Simulation summary

r²SCAN predicts that Co2FeMoP2 (P-62m, #189) (remark: doubtful) has a unit cell volume of 206.5 Å³ and a number of formula units Z of 3. PET-OMAD-S (machine-learned potential) predicts that 2H delafossite copper indium oxide has a unit cell volume (8 atoms) of 109.2 Å³.